Calculated properties

r²SCAN gives Al4Co5 (I4/mmm) a volume of the unit cell of 216.1 Å³ and a number of atoms in the cell of 18.
r²SCAN predicts that Na4MoN2O2 (P-1) has a cell volume V of 266.7 Å³ and a number of atoms in the cell of 18.
r2SCAN+SOC gives CsRbPbBrI₃ (Imm2) a unit cell volume (Z = 2) of 704.8 Å³ and a volume per atom of 50.35 Å³.
r²SCAN gives SrIn (P6₃/mmc) a volume of the unit cell (8 atoms) of 334.8 Å³ and a volume per atom of 41.85 Å³.